Mg₂ZnP₂ [No. 156] was studied in HSE06 hybrid DFT, where its computed direct band gap equals 2.12 eV, its ρ equals 3.18 g/cm^3 and its signed distance to the hull of all other phases (positive above) equals 12 meV/atom.